Simulation summary

* Al3SrGe3 in R-3: r²SCAN absorption of a small sphere in water (400 to 700 nm) 6.5 μm²/μm³, absorption of a small sphere in water (700 to 1350 nm) 8.5 μm²/μm³
* Ga3Cu3Ti2 in Pmmm: r²SCAN absorption of a small sphere in water (400 to 700 nm) 14 μm²/μm³, absorption of a small sphere in water (700 to 1350 nm) 7.8 μm²/μm³
* C14 Co2Mg in P63/mmc: r²SCAN absorption of a small sphere in water (400 to 700 nm) 18 μm²/μm³, absorption of a small sphere in water (700 to 1350 nm) 4.4 μm²/μm³
* Al2Pd4Ca3 in C2/m: r²SCAN absorption of a small sphere in water (400 to 700 nm) 34 μm²/μm³, absorption of a small sphere in water (700 to 1350 nm) 5.2 μm²/μm³